Calculated properties

| Formula | Symmetry | Theory | Result |
|---|---|---|---|
| La4PdIn | F-43m | r2SCAN | La 5d partial density of states at the Fermi level per eV per La atom 1.01; La 4f partial density of states at the Fermi level per eV per La atom 0.11; Pd 4d partial density of states at the Fermi level per eV per Pd atom 0.14; In 5s partial density of states at the Fermi level per eV per In atom 0.030; In 5p partial density of states at the Fermi level per eV per In atom 0.45 |
| LaIrPt | Imma | r2SCAN | La 5d partial density of states at the Fermi level per eV per La atom 0.60; La 4f partial density of states at the Fermi level per eV per La atom 0.090; Ir 5d partial density of states at the Fermi level per eV per Ir atom 0.54; Pt 5d partial density of states at the Fermi level per eV per Pt atom 0.31 |
| Sn5As4P | I4/mmm | r2SCAN | Sn 5s partial density of states at the Fermi level per eV per Sn atom 0.13; Sn 5p partial density of states at the Fermi level per eV per Sn atom 0.20; As 4s partial density of states at the Fermi level per eV per As atom 0.025; As 4p partial density of states at the Fermi level per eV per As atom 0.25; P 3p partial density of states at the Fermi level per eV per P atom 0.27 |
| Ba5Ga2Bi | I4/mcm | r2SCAN | Ba 5d partial density of states at the Fermi level per eV per Ba atom 0.42; Ga 4s partial density of states at the Fermi level per eV per Ga atom 0.018; Ga 4p partial density of states at the Fermi level per eV per Ga atom 0.50; Bi 6s partial density of states at the Fermi level per eV per Bi atom 0.003; Bi 6p partial density of states at the Fermi level per eV per Bi atom 0.054 |
| Sr3Au4Al4 | I-43m | r2SCAN | Sr 4d partial density of states at the Fermi level per eV per Sr atom 1.14; Au 5d partial density of states at the Fermi level per eV per Au atom 0.10; Al 3p partial density of states at the Fermi level per eV per Al atom 0.70 |
| Ti4Mo3Pt | Pmmm | r2SCAN | Ti 3d partial density of states at the Fermi level per eV per Ti atom 0.85; Mo 4d partial density of states at the Fermi level per eV per Mo atom 1.04; Pt 5d partial density of states at the Fermi level per eV per Pt atom 0.22 |
| Sr3Au9Ga2 | Immm | r2SCAN | Sr 4d partial density of states at the Fermi level per eV per Sr atom 0.34; Au 5d partial density of states at the Fermi level per eV per Au atom 0.079; Ga 4s partial density of states at the Fermi level per eV per Ga atom 0.10; Ga 4p partial density of states at the Fermi level per eV per Ga atom 0.61 |
| Sr2InBiAs | P2_1/m | r2SCAN+rVV10 | As 4p partial density of states at the Fermi level per eV per As atom 0.039 |
| YMn2AlC | Cmcm | r2SCAN | Y 4d partial density of states at the Fermi level per eV per Y atom 0.29; Mn 3d partial density of states at the Fermi level per eV per Mn atom 0.46; Al 3p partial density of states at the Fermi level per eV per Al atom 0.16; C 2p partial density of states at the Fermi level per eV per C atom 0.11 |
| TaVSe4 | C2/m | r2SCAN+rVV10 | Ta 5d partial density of states at the Fermi level per eV per Ta atom 0.22; V 3d partial density of states at the Fermi level per eV per V atom 0.50; Se 4p partial density of states at the Fermi level per eV per Se atom 0.097 |
| Ta4Nb5W | P4/mmm | r2SCAN | Ta 5d partial density of states at the Fermi level per eV per Ta atom 1.08; Nb 4d partial density of states at the Fermi level per eV per Nb atom 1.08; W 5d partial density of states at the Fermi level per eV per W atom 0.87 |
| YCr2Al20 | Fd-3m | r2SCAN | Y 4d partial density of states at the Fermi level per eV per Y atom 0.55; Cr 3d partial density of states at the Fermi level per eV per Cr atom 0.93; Al 3p partial density of states at the Fermi level per eV per Al atom 0.23 |
| Sc6Co2In | Immm | r2SCAN | Sc 3d partial density of states at the Fermi level per eV per Sc atom 0.74; Co 3d partial density of states at the Fermi level per eV per Co atom 0.48; In 5s partial density of states at the Fermi level per eV per In atom 0.015; In 5p partial density of states at the Fermi level per eV per In atom 0.19 |
| Ta2NbB2 | P4/mbm | r2SCAN | Ta 5d partial density of states at the Fermi level per eV per Ta atom 0.26; Nb 4d partial density of states at the Fermi level per eV per Nb atom 0.42; B 2p partial density of states at the Fermi level per eV per B atom 0.080 |
| BaZnSn2 | Cmcm | r2SCAN | Ba 5d partial density of states at the Fermi level per eV per Ba atom 0.23; Zn 3d partial density of states at the Fermi level per eV per Zn atom 0.008; Sn 5s partial density of states at the Fermi level per eV per Sn atom 0.039; Sn 5p partial density of states at the Fermi level per eV per Sn atom 0.29 |
| EuSi2 | P6/mmm | r2SCAN | Eu 5d partial density of states at the Fermi level per eV per Eu atom 0.35; Eu 4f partial density of states at the Fermi level per eV per Eu atom 0.39; Si 3p partial density of states at the Fermi level per eV per Si atom 0.19 |